tetragonal CCrHfN [P4/mmm] by PBEsol (remark: another spin order may be lower) => net moment per formula unit 2.23 μB
hexagonal GaLa3 [P6_3/mmc] by PBE => net moment per formula unit 0.00 μB
2H-copper(I) aluminate by r2SCAN => net moment per formula unit 0.00 μB
Cu2Co3Ni3 [P-4m2] by r2SCAN (remark: another spin order may be lower) => net moment per formula unit 7.47 μB